Formula & Symmetry & Theory & Remark & Result \\
\hline
AgScSn$_{2}$S$_{6}$ & R3, No. 146 & r2SCAN & - & unit cell volume (hexagonal axes) 693.6 Å³; number of atoms in the cell 30 \\
PbMnCl$_{6}$ & R-3m, No. 166 & r2SCAN+U+rVV10 & - & unit cell volume (hexagonal axes) 611.8 Å³; number of formula units Z 3 \\
Mg$_{2}$RhAu$_{4}$ & I4/mmm, No. 139 & optB86b-vdW & - & unit cell volume (Z = 2) 252.7 Å³ \\
Bi$_{6}$MoO$_{12}$ & R-3, No. 148 & r2SCAN & - & unit cell volume (hexagonal axes) 877.2 Å³; number of atoms in the cell 57; volume per atom 15.39 Å³ \\
InGaPSb & R3m & PBEsol & - & unit cell volume (hexagonal axes) 647.3 Å³; number of atoms in the cell 24 \\
TiW$_{2}$Al$_{9}$ & Fmmm, No. 69 & LDA & - & unit cell volume 701.2 Å³; number of atoms in the cell 48; volume per atom 14.61 Å³ \\
SnGe$_{3}$C$_{6}$ & I-4m2, No. 119 & TPSS & - & unit cell volume (20 atoms) 236.6 Å³; volume per atom 11.83 Å³ \\
CaPb2AsBi & P3m1 & PBEsol & - & unit cell volume 157.7 Å³; number of formula units Z 1 \\
Ca$_{6}$VN$_{5}$ & P6$_{3}$/mcm, No. 193 & r2SCAN & - & unit cell volume 415.7 Å³; number of formula units Z 2 \\
Hf$_{2}$CoN & Cmcm, No. 63 & r2SCAN & - & unit cell volume 220.5 Å³; number of atoms in the cell 16; volume per atom 13.78 Å³ \\
Li$_{5}$VCl$_{8}$ & Cmmm, No. 65 & r2SCAN+U & - & unit cell volume (Z = 2) 536.2 Å³ \\
LiCu$_{2}$SbSe$_{4}$ & I-42m, No. 121 & MACE-MPA-0 (machine-learned potential) & - & unit cell volume (16 atoms) 389.3 Å³ \\
beta-Sn & I41/amd & MACE-MPA-0 (machine-learned potential) & - & unit cell volume 113.7 Å³; number of atoms in the cell 4; volume per atom 28.44 Å³ \\
Li$_{7}$Sn$_{2}$ & Cmmm, No. 65 & r2SCAN & - & unit cell volume (36 atoms) 637.6 Å³; volume per atom 17.71 Å³ \\
BaAu$_{2}$Al$_{3}$ & P6/mmm, No. 191 & LDA & - & unit cell volume 120.6 Å³; number of atoms in the cell 6 \\
Mg$_{4}$RhAu & P4/mmm, No. 123 & SevenNet-l3i5 (machine-learned potential) & doubtful: it relaxed to a cell whose proportions differ from the given one's by over 8% & unit cell volume 107.5 Å³; number of atoms in the cell 6 \\